Simulation summary

When the niobium germanide NbGe (No. 63) is calculated with r2SCAN, the total spin moment per formula unit is 0.00 μB. We ran PBEsol on MnGe4 (Fmmm) and found that its total spin moment per formula unit is 0.00 μB. We ran r2SCAN on K2Pt3O8 (C2/m) (remark: the magnetic order is undecided) and found that its total spin moment per formula unit is 0.00 μB. When the strontium bismuth iodide Sr<sub>2</sub>BiI (No. 141) is calculated with r2SCAN+rVV10, the total spin moment per formula unit is 0.00 μB.